formula, space group, case, method, remark, result
hexagonal TaZn2 intermetallic, P63/mmc, -, DFT-r2SCAN, -, product of resistivity and electron mean free path along the least favourable axis 31.5 ×10⁻¹⁶ Ω m²
TiV2Ga2, P4/mbm, -, DFT-r2SCAN, -, ωp 2.68 eV; square root of the mean-square Fermi velocity 3.00 ×10⁵ m/s; bulk resistivity × electron mean free path 21.0 ×10⁻¹⁶ Ω m²; minimum unscreened plasma frequency 1.86 eV; largest principal plasma frequency 3.83 eV; resistivity × MFP along the best axis 10.6 ×10⁻¹⁶ Ω m²
cubic BaTiO3, -, hole carriers, HSE06+SOC, -, peak τ-scaled power factor σS²/τ at 300 K 41 ×10¹⁰ W/(m K² s); peak τ-scaled power factor σS²/τ at 600 K 80 ×10¹⁰ W/(m K² s); peak τ-scaled power factor σS²/τ at 900 K 110 ×10¹⁰ W/(m K² s)
SrRu(BO3)2, R-3, -, DFT-r2SCAN, -, in-plane electron effective mass m*ab 7.8 m₀; electron mass parallel to the c-axis 31 m₀
triclinic LiLu(NO3)4, P1, start: r²SCAN, G0W0@r2SCAN, -, lowest direct r2SCAN+G0W0 bandgap 7.96 eV; r2SCAN-based G0W0 direct–fundamental gap difference 0.03 eV
Cs4Ba3Bi(CO3)4SeF3, Pmm2, -, HSE06 with spin-orbit coupling, -, HSE06 band-gap energy (SOC included) 0.15 eV; HSE06 spin-splitting energy ΔE at the VBM 283 meV; linear spin-splitting coefficient at the valence band maximum (HSE06) 7.75 eV Å; Rashba-like share of the spin pattern at the top of the valence band (HSE06 hybrid functional) 55 %; HSE06 VB-edge uniaxial spin fraction 100 %; overall single-axis fraction of the VBM spin texture (HSE06) 100 %
monoclinic Ba6TeSe2S3, C2/m, -, r2SCAN+rVV10, -, mean Ba Bader volume 28.4 Å3; mean Te Bader volume 50.9 Å3; mean Se Bader volume 43.7 Å3; mean S Bader volume 38.8 Å3
Y3Au2 on Ge(001), -, -, DFT-r2SCAN, -, interfacial energy -1.15 J/m2
tetragonal Sc2AgZn intermetallic, P4/mmm, (110) surface plane, DFT-r2SCAN, -, work function 3.78 eV
tetragonal gallium aluminum arsenide GaAl4As5, I-4m2, -, DFT-HSE06, -, atomic volume 22.9 Å^3/atom
triclinic Cu3(PO4)2, P-1, -, r2SCAN shifted to the HSE06 gap, -, index of refraction at 43° to the b-axis for a wavelength of 589 nm 1.78; refractive index at 24° from [001] at a wavelength of 589 nm 1.87; index of refraction at 589 nm along a principal axis tilted 44° from a 2.02
V(110) on Al2O3(100) (β-gallia structure), -, -, r2SCAN+rVV10, this method failed a lab check: a work of adhesion's change between two substrates, interfacial cleavage energy 1.05 J/m2; work of adhesion (limited to the metal's work of cohesion) 1.05 J/m2; contact angle 130 °